First-principles data

r²SCAN+rVV10 run on KTaI3Cl3 (R3m) finished: centre of gravity of the occupied Cl 3p states with respect to the top of the valence band = -3.27 eV